With r²SCAN+U, we obtain for PuMn2O6 (#58) an electron effective mass m_n* (density of states) of 1.3 m₀, an effective DOS N_c (T = 300 K) of 3.7e+19 cm^-3, a ΔE to next CB (same spin) of 0.00 eV, a spin splitting between the conduction band edges of 1.41 eV, an effective mass of holes of 0.70 m₀ and a m_h* (DOS) of 0.90 m₀.

Calculations on InIr2B (#44) with DFT-r2SCAN yield a stiffness matrix element C44 of 47.4 GPa, a stiffness matrix element C55 of 80.1 GPa and a stiffness matrix element C66 of 64.5 GPa.

Calculations on Zn6Sc2Si3 (#189) with DFT-r2SCAN yield a Sc-3d N(E_F) per eV per Sc atom of 0.58, a Zn-3d N(E_F) per eV per Zn atom of 0.007 and a Si-3p N(E_F) per eV per Si atom of 0.091.

Calculations on NiNbAs (#62) with r²SCAN with spin–orbit coupling (remark: The undoped crystal's own electrons and holes change the coefficient by 10 μV/K or more up to 10²¹ per cm³ at 300 K, up to 10²¹ at 600 K and up to 10²¹ at 900 K, and the second set's often at heavier doping and lower temperature too. Those values, of which some even have their sign reversed, hang on the overlap, and on giving electrons and holes the same relaxation time. r2SCAN can close a real gap. HSE06 gives these bands no gap) yield an intrinsic electrical conductivity divided by the relaxation time at 300 K of 77 ×10¹⁸ per Ω m s, an intrinsic electrical conductivity divided by the relaxation time at 600 K of 93 ×10¹⁸ per Ω m s and an intrinsic electrical conductivity divided by the relaxation time at 900 K of 110 ×10¹⁸ per Ω m s.